DFT results

IrMgCa (#62) / DFT (r2SCAN) / Ca 3d projected DOS at the Fermi level (states/eV per Ca atom) 0.25 / Ir 5d projected DOS at the Fermi level (states/eV per Ir atom) 0.46
C5H8ClN3 (#12) / r2SCAN+rVV10 and r2SCAN / ν of the strongest IR band 2974 1/cm / integrated IR intensity (strongest peak) 2650 km/mol / total infrared absorption intensity 9066 km/mol / highest LO frequency of the IR-active modes 3592 1/cm